Calculated properties

GGA-PBEsol run on Lu5Si3 in P63/mcm finished: unit cell volume = 345.6 Å³, number of atoms in the cell = 16, volume per atom = 21.60 Å³
EAM (force field) run on L12 AgPt3 in Pm-3m finished: unit-cell volume = 60.25 Å³, number of atoms in the cell = 4